Calculated properties

When triclinic Cl2 Cu3 O2 (space group P-1) is calculated with r2SCAN+rVV10, the energy above hull is 60 meV/atom, the cohesive energy is 3.70 eV/atom and the density is 4.73 g/cm³.
We ran r2SCAN meta-GGA on orthorhombic Au3 Zr1 (space group Pmmn) and found that its rms displacement along one axis at 0 K (Zr) is 0.037 Å and its rms displacement along one axis at 0 K (Au) is 0.033 Å.
We ran r2SCAN+rVV10 on neutral antisite zirconium on the nickel sublattice (Zr_Ni) in trigonal Ni2 Pt1 Zn3 Zr3 (space group P31m) (27-atom cell, from the pure elements) and found that its formation energy is 2.93 eV.
We ran r2SCAN+rVV10 on tetragonal Se4 Sn1 Zn2 (space group I-42m) (at 300 K) and found that its lattice thermal conductivity is 5.6 W/(m K), its isotopically pure lattice thermal conductivity is 5.8 W/(m K), its lattice thermal conductivity in 100 nm grains is 3.1 W/(m K), its lattice thermal diffusivity is 3.6 mm²/s, its isochoric heat capacity is 1.56 MJ/(m³ K) and its heat capacity weighted anharmonic linewidth percent of frequency is 0.89.
We ran r2SCAN meta-GGA on Nb2CAs MAX phase (space group P63/mmc) and found that its superconducting temperature at other mu star (0.10) is 2.0 K and its superconducting temperature at other mu star (0.16) is 0.43 K.
We ran MACE-MPA-0 (machine-learned potential) on tetragonal B2 Rh2 Zn1 (space group I4/mmm) (remark: doubtful: it relaxed to a cell whose proportions differ from the given one's by over 8%) and found that its bulk modulus is 150 GPa.
We ran r2SCAN meta-GGA on monoclinic Ir1 Pt2 Ra6 (space group C2/m) and found that its volume is 48.2 Å³/atom.
We ran r2SCAN meta-GGA on monoclinic C2 N1 O2 Sc6 (space group C2/m) and found that its field gradient Vzz (N) is 1.15 ×10²¹ V/m², its field gradient's asymmetry (N) is 0.84, its quadrupole coupling size (N) is 0.566 MHz and its highest NQR line (N) is 0.544 MHz.
When rhombohedral Ir1 Na2 O6 Te1 (space group R3) is calculated with HSE06 hybrid DFT, the sizes of the largest moments within atomic spheres (Ir) is 0.49 μB and the sizes of the largest moments within atomic spheres (O) is 0.12 μB.
We ran WC on AuAg (space group I41/amd) (started as I41/amd) and found that its density of states within about 0.2 eV of the Fermi level is 0.261 states/eV per atom and its mean Fermi velocity is 12.20 10⁵ m/s.
We ran r2SCAN meta-GGA on the (01-12) surface of Mn3Ge2 (space group R-3m) and found that its work function is 4.30 eV.
We ran r2SCAN meta-GGA on NiCu (space group P-3m1) and found that its quadrupole coupling size (Cu) is 0.813 MHz and its highest NQR line (Cu) is 0.407 MHz.
When hexagonal Au3 Ca2 In6 (space group P-62m) is calculated with r2SCAN meta-GGA, the mean Bader basin volume (Ca) is 16.0 Å³, the mean Bader basin volume (Au) is 31.6 Å³ and the mean Bader basin volume (In) is 24.7 Å³.
We ran r2SCAN meta-GGA on monoclinic Bi1 O4 Pm1 (space group C2/c) and found that its field gradient Vzz (Bi) is -18.2 ×10²¹ V/m², its field gradient's asymmetry (Bi) is 0.12, its quadrupole coupling size (Bi) is 186 MHz and its highest NQR line (Bi) is 30.9 MHz.
When a silicon-on-arsenic substitution (Si_As) in hexagonal As1 Ca1 (space group P-62m) (site 2e at 0 0 0.29, in the growth that favours it most) is calculated with r2SCAN+rVV10 with HSE06 band edges (remark: further charges may be stable), the formation energy with Fermi level at valence band top (charge +2) is 2.48 eV, the formation energy with Fermi level at valence band top (charge +1) is 2.02 eV, the formation energy with Fermi level at valence band top (charge 0) is 2.10 eV and the formation energy with Fermi level at valence band top (charge -1) is 2.54 eV.
When tetragonal Fe1 Hf2 Ta1 (space group P4/mmm) is calculated with r2SCAN meta-GGA, the electrons per atom (filled shells, Hf 5d) is 3.1, the band centre from the Fermi level (filled shells, Hf 5d) is -2.06 eV, the electrons per atom (filled shells, Ta 5d) is 4.0, the band centre from the Fermi level (filled shells, Ta 5d) is -1.66 eV, the electrons per atom (filled shells, Fe 3d) is 6.9 and the band centre from the Fermi level (filled shells, Fe 3d) is -1.55 eV.
When trigonal Cu3 Fr1 O2 (space group P-3m1) is calculated with r2SCAN meta-GGA, the mean electron effective mass is 1.10 m_e.
We ran r2SCAN+rVV10 on monoclinic Ga1 Sr2 (space group C2/m) (remark: metallic, and in good metals electrons carry most of the heat) and found that its bulk over shear modulus is 1.57, its longitudinal sound speed is 3.28 km/s, its transverse sound speed is 1.92 km/s, its mean sound speed is 2.13 km/s, its Debye temperature is 186 K and its minimum lattice thermal conductivity is 0.34 W/(m K).
We ran PET-OMat-S+D3(BJ) (machine-learned potential) on monoclinic O3 Sb2 (space group P21/c) and found that its lowest optical phonon at the zone centre (negative if imaginary) is 30.54 cm⁻¹.
When BaSrLi4 (space group Immm) is calculated with DFT (PBEsol), the formation energy is 0.06 eV/atom.
When tetragonal Co4 Ga5 Mg1 (space group P4/mmm) is calculated with r2SCAN meta-GGA, the formation energy is -0.14 eV/atom.
When monoclinic Ag3 Au2 Ca2 (space group C2/m) is calculated with r2SCAN meta-GGA, the electrons per atom (filled shells, Ag 4d) is 9.9, the band centre from the Fermi level (filled shells, Ag 4d) is -4.83 eV, the electrons per atom (filled shells, Au 5d) is 9.8 and the band centre from the Fermi level (filled shells, Au 5d) is -4.78 eV.
We ran r2SCAN meta-GGA on hexagonal Fe7 P4 (space group P-6m2) and found that its elastic constant (C11) is 276 GPa, its elastic constant (C12) is 91.1 GPa, its elastic constant (C13) is 107 GPa, its elastic constant (C33) is 265 GPa and its elastic constant (C44) is 90.3 GPa.
We ran r2SCAN meta-GGA on orthorhombic Ta5 Zr1 (space group Cmmm) and found that its states at Fermi level with spin-orbit coupling is 1.47 per eV per atom and its cohesive energy with spin-orbit coupling is 7.10 eV/atom.
When trigonal C4 Mo2 Si1 Zr1 (space group P3m1) is calculated with HSE06 hybrid DFT, the lowest optical phonon at the zone centre (negative if imaginary) is 84.41 cm⁻¹.
When orthorhombic Cd1 Gd3 Mg2 (space group Cmmm) is calculated with PET-OMat-S (machine-learned potential), the shear modulus (Hill average) is 20.63 GPa, the Young's modulus (Hill average) is 52.80 GPa, the Poisson's ratio (Hill average) is 0.280, the longitudinal speed of sound in a polycrystal is 3.270 km/s, the transverse speed of sound in a polycrystal is 1.808 km/s and the elastic Debye temperature is 198.1 K.
When monoclinic Be1 Hg1 Te2 (space group Cm) is calculated with HSE06 with spin–orbit coupling, the undoped Seebeck coefficient with scattering by density of states (900 K) is 130 μV/K.
We ran r2SCAN+rVV10 on a film of orthorhombic RbO(011) on tetragonal AgTcO4(101) and found that its work of separation is 0.685 J/m², its shortest distance across is 2.32 Å and its interface dipole is -3.16 eV.
We ran r2SCAN meta-GGA on monoclinic F7 Nb1 Yb1 (space group P21/m) and found that its electrons per atom (filled shells, F 2p) is 5.5 and its band centre from the Fermi level (filled shells, F 2p) is -6.72 eV.
When orthorhombic Ce1 Cu1 S3 Tl1 (space group Cmcm) is calculated with r2SCAN meta-GGA, the field gradient Vzz (Tl) is 3.68 ×10²¹ V/m², the field gradient's asymmetry (Tl) is 0.56, the field gradient Vzz (Cu) is -0.68 ×10²¹ V/m², the field gradient's asymmetry (Cu) is 0.40, the quadrupole coupling size (Cu) is 3.61 MHz and the highest NQR line (Cu) is 1.85 MHz.
We ran r2SCAN with spin–orbit coupling on electrons in tetragonal Co1 In3 (space group P42/mnm) (remark: The undoped crystal's own electrons and holes change the coefficient by 10 μV/K or more up to 10²¹ per cm³ at 300 K, up to 10²¹ at 600 K and up to 10²¹ at 900 K, and the second set's often at heavier doping and lower temperature too. Those values hang on the overlap, and on giving electrons and holes the same relaxation time) and found that its Seebeck coefficient at 300 K (doping 1e+18 per cm³) is -6 μV/K, its Seebeck coefficient at 300 K (doping 1e+19 per cm³) is -6 μV/K, its Seebeck coefficient at 300 K (doping 1e+20 per cm³) is -5 μV/K and its Seebeck coefficient at 300 K (doping 1e+21 per cm³) is -11 μV/K.
We ran r2SCAN+U on Ti2(SO4)3 (space group P-1) and found that its mean on site force constant (Ti) is 291 N/m, its mean on site force constant (S) is 1239 N/m and its mean on site force constant (O) is 375 N/m.